DFT results

- CoWO3F2 (Cmcm, no. 63), at 300 K: r2SCAN+U 50% thermal conductivity accumulation frequency at 100 nm grain size 83 cm-1, 90% thermal conductivity accumulation frequency at 100 nm grain size 739 cm-1
- Tb2OSeF2 (P63/m, no. 176), at 600 K: r²SCAN 50% thermal conductivity accumulation frequency at 100 nm grain size 61 cm-1, 90% thermal conductivity accumulation frequency at 100 nm grain size 148 cm-1